## V₈O (P4₂/mnm)
DFT-HSE06 results
remark: without scattering by electrons; metallic, and in good metals electrons carry most of the heat; the lattice part leaves out scattering by electrons, so may be too high
lattice thermal conductivity κ_a at room temperature (Boltzmann transport, HSE06 hybrid functional): 19.54 W/(m K)
κ_L along b at room temperature (BTE, HSE06): 19.54 W/(m K)
HSE06 lattice thermal conductivity κ_lat in the c direction at room temperature from the phonon Boltzmann equation: 41.68 W/(m K)
average lattice thermal conductivity without isotope scattering at room temperature from the Boltzmann transport equation using HSE06: 26.94 W/(m K)
lattice contribution to the thermal conductivity at room temperature, maximum over all directions (Boltzmann transport, HSE06): 41.68 W/(m K)

## magnesium zirconate (R3c)
DFT-HSE06 results
lattice thermal conductivity κ_a at room temperature (Boltzmann transport, HSE06 hybrid functional): 9.89 W/(m K)
κ_L along b at room temperature (BTE, HSE06): 9.89 W/(m K)
HSE06 lattice thermal conductivity κ_lat in the c direction at room temperature from the phonon Boltzmann equation: 11.12 W/(m K)
MFP below which phonons contribute 50% of κ_lat at room temperature (HSE06, BTE): 47.2 nm
average lattice thermal conductivity without isotope scattering at room temperature from the Boltzmann transport equation using HSE06: 10.44 W/(m K)
relative weight of the four-phonon channel in the scattering of phonons that carry heat, from HSE06-based Boltzmann transport at room temperature: 3.7 %

## AgHg₂AlS₄ (I-42m)
DFT-HSE06 results
lattice thermal conductivity κ_a at room temperature (Boltzmann transport, HSE06 hybrid functional): 0.90 W/(m K)
κ_L along b at room temperature (BTE, HSE06): 0.90 W/(m K)
HSE06 lattice thermal conductivity κ_lat in the c direction at room temperature from the phonon Boltzmann equation: 0.77 W/(m K)
MFP below which phonons contribute 50% of κ_lat at room temperature (HSE06, BTE): 62.2 nm
average lattice thermal conductivity without isotope scattering at room temperature from the Boltzmann transport equation using HSE06: 0.86 W/(m K)
relative weight of the four-phonon channel in the scattering of phonons that carry heat, from HSE06-based Boltzmann transport at room temperature: 34.2 %

## LiTlSnO4 (Pmc21)
DFT-HSE06 results
lattice thermal conductivity κ_a at room temperature (Boltzmann transport, HSE06 hybrid functional): 7.78 W/(m K)
κ_L along b at room temperature (BTE, HSE06): 3.57 W/(m K)
HSE06 lattice thermal conductivity κ_lat in the c direction at room temperature from the phonon Boltzmann equation: 3.55 W/(m K)
MFP below which phonons contribute 50% of κ_lat at room temperature (HSE06, BTE): 25.2 nm
average lattice thermal conductivity without isotope scattering at room temperature from the Boltzmann transport equation using HSE06: 5.00 W/(m K)
relative weight of the four-phonon channel in the scattering of phonons that carry heat, from HSE06-based Boltzmann transport at room temperature: 7.0 %

## CuZn₂GaTe₄ (I-42m)
DFT-HSE06 results
lattice thermal conductivity κ_a at room temperature (Boltzmann transport, HSE06 hybrid functional): 10.51 W/(m K)
κ_L along b at room temperature (BTE, HSE06): 10.51 W/(m K)
HSE06 lattice thermal conductivity κ_lat in the c direction at room temperature from the phonon Boltzmann equation: 10.98 W/(m K)
MFP below which phonons contribute 50% of κ_lat at room temperature (HSE06, BTE): 183.3 nm
average lattice thermal conductivity without isotope scattering at room temperature from the Boltzmann transport equation using HSE06: 10.90 W/(m K)
relative weight of the four-phonon channel in the scattering of phonons that carry heat, from HSE06-based Boltzmann transport at room temperature: 14.8 %